First-principles data

Ga2S3 (space group #109)
functional: r2SCAN+rVV10 and r2SCAN
remark: signs depend on the cell's orientation
piezoelectric matrix element d15 (strain-charge form): -3.8 pC/N
piezoelectric matrix element d31 (strain-charge form): -1.5 pC/N
piezoelectric matrix element d33 (strain-charge form): 1.5 pC/N

LaMgON (space group Pca21)
functional: r2SCAN
remark: signs depend on the cell's orientation
piezoelectric matrix element d15 (strain-charge form): -6.5 pC/N
piezoelectric matrix element d24 (strain-charge form): -8.1 pC/N
piezoelectric matrix element d31 (strain-charge form): -12.5 pC/N
piezoelectric matrix element d32 (strain-charge form): -13.8 pC/N
piezoelectric matrix element d33 (strain-charge form): 25.0 pC/N

ordered MgSn0.5Si0.5N2 (space group #121)
functional: r2SCAN
remark: signs depend on the cell's orientation
piezoelectric matrix element d14 (strain-charge form): -6.0 pC/N
piezoelectric matrix element d36 (strain-charge form): -3.6 pC/N

GaGeAsSe (space group #156)
functional: r2SCAN+rVV10 and r2SCAN
remark: signs depend on the cell's orientation
piezoelectric matrix element d15 (strain-charge form): 3.2 pC/N
piezoelectric matrix element d22 (strain-charge form): 0.9 pC/N
piezoelectric matrix element d31 (strain-charge form): 1.0 pC/N
piezoelectric matrix element d33 (strain-charge form): -0.7 pC/N